AlF$_{3}$ (01-12)/AlN (10-10) junction by r2SCAN+rVV10 -> work of separation (WoS) 1.38 J m⁻², shortest interatomic distance across the interface 1.75 angstrom, interface dipole barrier 2.26 eV